First-principles data

strained cells' stresses (r2SCAN+rVV10) run on tellurium-I finished: longitudinal modulus used as AMSET input = 46 GPa
HSE06 + spin-orbit coupling run on Ni3InN in No. 221 finished: Seebeck coefficient at zero doping and 300 K with 1/τ(E) ∝ DOS(E) = -2 uV/K, Seebeck coefficient at zero doping and 600 K with 1/τ(E) ∝ DOS(E) = -4 uV/K, Seebeck coefficient at zero doping and 900 K with 1/τ(E) ∝ DOS(E) = -8 uV/K
r2SCAN+U run on Mn2FeGaO6 in No. 1, at 600 K finished: upper cut-off frequency enclosing 50% of the integrated spectral thermal conductivity κ(ω) = 88 cm-1, upper cut-off frequency enclosing 90% of the integrated spectral thermal conductivity κ(ω) = 252 cm-1
r2SCAN meta-GGA run on MgZr3PdPt2In2 in No. 38 finished: ρλ figure of merit along the worst transport axis = 90.5 ×10⁻¹⁶ Ω m²
r2SCAN meta-GGA run on Cs3AuGe4 in No. 59 finished: one-dimensional rms displacement of Cs atoms at 298 K = 0.194 Å, one-dimensional rms displacement of Au atoms at 298 K = 0.141 Å, one-dimensional rms displacement of Ge atoms at 298 K = 0.152 Å
r2SCAN+rVV10 run on FrBS2 in No. 167 finished: calculated E_gap = 3.16 eV
r2SCAN+rVV10 run on C14H13NOS in No. 4 finished: calculated E_gap = 3.39 eV
r2SCAN+rVV10 run on CuMgCrTe3 in No. 47 finished: highest magnetic moment on any atom = 3.51 μ_B, magnetic polarization J = 0.00 T, abs(P(EF)) = 0.00 %, energy change from FM to the most stable non-FM ordering = -122 meV per magnetic atom
r2SCAN meta-GGA run on Ca2Rh12Si7 in No. 174 finished: ρλ figure of merit along the worst transport axis = 42.6 ×10⁻¹⁶ Ω m²
r2SCAN meta-GGA run on Sr2Rh2Cu3 in No. 12 (remark: metallic, and in good metals electrons carry most of the heat) finished: bulk/shear modulus ratio = 2.67, longitudinal acoustic velocity = 4.06 km s⁻¹, transverse speed of sound = 2.03 km s⁻¹, average sound velocity = 2.28 km s⁻¹, T_Debye = 250 K, κph,min = 0.62 W m⁻¹ K⁻¹
r2SCAN meta-GGA run on Ni7Pt5 in No. 47 finished: magnetic moment = 0.67 μB/atom
SG4 run on Sc3Cu in Immm, neutral Cu interstitial, 36-atom cell finished: electronic DOS in a window of about ±0.4 eV centered on the Fermi energy = 1.192 states/eV per atom
r2SCAN+U+rVV10 run on FeZrF7 in No. 4 finished: calculated E_gap = 3.99 eV
r2SCAN meta-GGA run on BaLaNi2Ge4 in Amm2 finished: calculated E_gap = 0.00 eV
r2SCAN meta-GGA run on magnesia (MgO), Ga_Mg-N_O finished: Eb (positive if bound) for Ga_Mg⁺ + N_O⁺ ⇌ (Ga_Mg-N_O)²⁺ = -0.31 eV, Eb (positive if bound) for Ga_Mg⁺ + N_O⁰ ⇌ (Ga_Mg-N_O)⁺ = 0.35 eV, Eb (positive if bound) for Ga_Mg⁺ + N_O⁻ ⇌ (Ga_Mg-N_O)⁰ = 1.21 eV, Eb (positive if bound) for Ga_Mg⁻ + N_O⁻ ⇌ (Ga_Mg-N_O)²⁻ = -0.11 eV
r2SCAN meta-GGA run on ReGa4 in Im-3m finished: calculated energy gap including spin-orbit interaction = 0.00 eV
GGA-PBEsol run on YMn2Ga2C in P4/mmm, -3% uniaxial strain along [100] finished: V/N = 13.4 Å3/atom
r2SCAN meta-GGA run on MgPt2Zn in No. 123 finished: principal component of the electric field gradient at the magnesium site = -0.68 ×10²¹ V/m², (Vxx − Vyy)/Vzz at the Mg site = 0.00, magnitude of e²qQ/h at the Mg site = 3.27 MHz, highest zero-field quadrupole resonance frequency of the Mg nuclei = 0.981 MHz, principal component of the electric field gradient at the zinc site = -2.29 ×10²¹ V/m², (Vxx − Vyy)/Vzz at the Zn site = 0.00
r2SCAN shifted to the HSE06 gap run on SrGeV2O8 in No. 12 finished: optical absorption edge at 1 μm⁻¹ (direct transitions only) = 4.98 eV, calculated absorption onset energy minus bandgap = 0.36 eV, optical absorption edge at 10 μm⁻¹ (direct transitions only) = 5.07 eV, α at 589 nm (direct transitions only) = 0.00 per μm, ideal solar cell efficiency η (thickness L = 0.5 μm, direct absorption) = 0.0 %
HSE06 hybrid DFT run on La7Y24InO48 in R-3 finished: E_f = -3.59 eV atom⁻¹
r2SCAN meta-GGA run on Sr4CdTl3 in No. 139 finished: first-neighbor distance r(Sr–Cd) = 3.51 Å, first-neighbor distance r(Sr–Tl) = 3.51 Å
r2SCAN meta-GGA run on BaAu4Ge2 in No. 12 finished: number of electrons in occupied 4p states per Ge atom = 3.2, Ge 4p-band center vs. EF (occupied states) = -3.28 eV
r2SCAN meta-GGA run on La3Au8Ge3 in C2/m finished: Bader volume averaged over La sites = 21.1 Å³, Bader volume averaged over Au sites = 22.8 Å³, Bader volume averaged over Ge sites = 17.6 Å³
r2SCAN meta-GGA run on GdY3V4O16 in No. 21 finished: conduction-band effective mass along a = 1.0 m0, effective electron mass in the b direction = 1.4 m0, electron effective mass along c = 1.4 m0